{"formula": "chalcopyrite copper thiogallate", "sg": "I-42d, #122", "xc": "DFT-PBEsol", "unit-cell volume [Å³]": 292.5, "number of atoms in the cell": 16}
{"formula": "Dy4 Ge1 Te3", "sg": "Cmmm, #65", "xc": "r²SCAN+rVV10", "cell volume [Å³]": 445.1, "number of formula units Z": 2}
{"formula": "B1 N1 O3 Pt1 Sr4", "sg": "P4/nmm, #129", "xc": "DFT (LDA)", "volume of the conventional unit cell [Å³]": 311.8, "number of formula units Z": 2, "volume per atom [Å³]": 15.59}
{"formula": "Ag3 Cd1", "sg": "Pm-3m, #221", "xc": "MS2", "volume of the conventional unit cell [Å³]": 69.53, "number of formula units Z": 1}
{"formula": "Li5InO4", "sg": "C2/m", "xc": "DFT (r2SCAN)", "conventional cell volume [Å³]": 211.9, "number of atoms in the cell": 20}
{"formula": "AuHg2BSe2S2", "sg": "Pmn21", "xc": "SevenNet-l3i5 (machine-learned potential)", "remark": "doubtful: it relaxed to a cell whose proportions differ from the given one's by over 8%", "cell volume (16 atoms) [Å³]": 380.8}
{"formula": "ordered BeGe0.5Si0.5AsP", "sg": "P1, #1", "xc": "DFT (r2SCAN)", "cell volume V [Å³]": 145.4, "number of atoms in the cell": 8}
{"formula": "Al8 Co3 Cu3 Ni2", "sg": "Amm2, #38", "xc": "DFT (r2SCAN)", "volume of the unit cell [Å³]": 382.5, "number of formula units Z": 2, "volume per atom [Å³]": 11.95}
{"formula": "Ti6In2N", "sg": "P4/mmm", "xc": "PET-OMat-S (machine-learned potential)", "volume of the unit cell (9 atoms) [Å³]": 147.0}
{"formula": "N1 O5 Sc6", "sg": "P-3m1, #164", "xc": "DFT (r2SCAN)", "cell volume (12 atoms) [Å³]": 132.5, "volume per atom [Å³]": 11.04}
{"formula": "calcium magnesium nitride", "sg": "P-3m1, #164", "xc": "r²SCAN+rVV10", "volume of the unit cell [Å³]": 64.90, "number of formula units Z": 1, "volume per atom [Å³]": 12.98}
{"formula": "Mg2 O3 Zn1", "sg": "P-3m1, #164", "xc": "DFT (r2SCAN)", "unit cell volume [Å³]": 56.49, "number of formula units Z": 1}